Simulation summary

Nb6AlSn in Pm-3
functional: HSE06
remark: doubtful: it includes the strain energy of another functional's geometry
formation energy referenced to the Pm-3n phases of Nb3Al and Nb3Sn: 9.999 meV/atom